Simulation summary

Task: estimate the DFT (r2SCAN) result for Cr_i migration in boron nitride (BN) (#194) (hexagonal, q = 0) (remark: At the highest saddle the closed shell isn't the lowest electronic state; If the spin changes on the way, to 4 unpaired electrons, the barrier in r2SCAN could be as low as 0.35 eV; If the spin changes on the way, to 4 unpaired electrons, the barrier in HSE06 could be as low as 0.19 eV; If the spin changes on the way, to 2 unpaired electrons, the barrier in r2SCAN in the smaller cell could be as low as 1.31 eV).
Answer: migration barrier (within the (0 0 1) plane) 2.17 eV

Q: What does hybrid DFT (HSE06) give for Ga-vacancy-assisted migration of Ga-site Si in gallium oxide (Ga2O3) (β-phase, q = -2) (remark: r2SCAN's barrier changed by +0.40 eV from the smaller supercell to the larger, so it may not be converged in the cell's size; this method missed its lab check)?
A: The migration barrier (within the (1 0 0) plane) is 3.28 eV.

Q: What does r²SCAN on a learned potential's paths give for Cu_i migration in CaCuSTe2Y (#63) (ion charge: 1, path: the easiest)?
A: The migration barrier is 0.18 eV.

Task: estimate the DFT (r2SCAN) result for Cl_i migration in calcium fluoride (CaF2) (#225) (fluorite-type, q = -1) (remark: In r2SCAN a form with the displaced host atom further from the guest, or the host further rearranged, lies up to 0.5 eV below the lowest compact form; The lowest form's or the saddle's largest moves, in the smaller cell and then in HSE06, add up to over 0.8 Å, so HSE06's value is less sure).
Answer: migration barrier (in all three dimensions) 0.47 eV

Task: estimate the r²SCAN+rVV10 on a learned potential's paths result for Bi_i migration in rhombohedral bismuth selenide (#166) (ion charge: 3, path: the easiest).
Answer: migration barrier 1.07 eV

Q: What does DFT (r2SCAN) give for Ca migration by the interstitial mechanism in ZrO2 (P21/c) (monoclinic, charge +2)?
A: The migration barrier (within the (-1 0 2) plane) is 2.18 eV and the upper bound on the migration barrier (in all three dimensions) is 2.42 eV.

Q: What does RPA+ on HSE06's orbitals give for Al migration by the interstitial mechanism in SiGe (ordered zinc-blende, charge +1) (remark: At the highest saddle the closed shell isn't the lowest electronic state; If the spin changes on the way, to 2 unpaired electrons, the barrier in r2SCAN could be as low as 1.22 eV; HSE06's gap at that k-point is only 0.37 eV in one structure, and the RPA is unsure at small gaps; The program warned of gap_may_close)?
A: The migration barrier (in all three dimensions) is 1.27 eV.

Q: What does hybrid DFT (HSE06) give for P_i migration in germanium (Ge) (#227) (diamond-cubic, q = +1)?
A: The migration barrier (in all three dimensions) is 0.38 eV.

Task: estimate the r²SCAN on a learned potential's paths result for Al migration by the interstitial mechanism in Ga7AlAs8 (F-43m) (charge: 3, path: the easiest).
Answer: migration barrier 0.96 eV

Q: What does DFT (r2SCAN) give for P migration by the interstitial mechanism in YF3 (Pnma) (orthorhombic, charge -1)?
A: The migration barrier (along [0 1 0]) is 1.11 eV and the upper bound on the migration barrier (in all three dimensions) is 1.19 eV.

Task: estimate the RPA+ on r²SCAN's orbitals result for Cr_i migration in aluminum arsenide (AlAs) (zinc-blende, q = +1, unpaired electrons: 5).
Answer: migration barrier (in all three dimensions) 0.75 eV

Task: estimate the hybrid DFT (HSE06) result for B migration by the interstitial mechanism in SiO2 (α-quartz, charge +3) (remark: this method missed its lab check).
Answer: migration barrier (along [0 0 1]) 0.75 eV

Q: What does DFT (r2SCAN) give for He migration by the interstitial mechanism in ZnO (P63mc) (wurtzite, charge 0)?
A: The migration barrier (along [0 0 1]) is 0.93 eV and the upper bound on the migration barrier (in all three dimensions) is 1.27 eV.

Task: estimate the RPA+ on r²SCAN's orbitals result for Ni_i migration in aluminum nitride (AlN) (wurtzite, q = +2, unpaired electrons: 2) (remark: this method missed its lab check).
Answer: migration barrier (within the (0 0 1) plane) 1.97 eV

Task: estimate the DFT (r2SCAN) result for W migration by the interstitial mechanism in SiC (4H, charge 0) (remark: this method missed its lab check).
Answer: migration barrier (within the (0 0 1) plane) 2.94 eV

Q: What does r²SCAN+rVV10 on a learned potential's paths give for V_Te migration in InTe4Zr2 (#10) (path: the easiest)?
A: The migration barrier is 1.09 eV.